Calculated properties

Compound, Symmetry, Functional, Remark, Result
As2SSe2, No. 160, r²SCAN+rVV10, -, volume per atom 22.1 Å³/atom
a-Ti3Zr2, -, r2SCAN meta-GGA, a learned potential made the glass; some cells are partly ordered, "constant-volume specific heat (harmonic approximation, 500 K) 0.374 J/(g K); constant-volume specific heat (harmonic approximation, 600 K) 0.377 J/(g K)"
Mg4S2Se3Zn, No. 44, GGA-PBEsol, -, lowest ω_opt(Γ) (< 0 if imaginary) 48.64 cm-1
Fe4La3O12Y, No. 6, r²SCAN+U, -, rms atomic displacement of lanthanum per Cartesian direction at 0 K 0.033 Å; rms atomic displacement of yttrium per Cartesian direction at 0 K 0.038 Å; rms atomic displacement of iron per Cartesian direction at 0 K 0.038 Å; rms atomic displacement of oxygen per Cartesian direction at 0 K 0.057 Å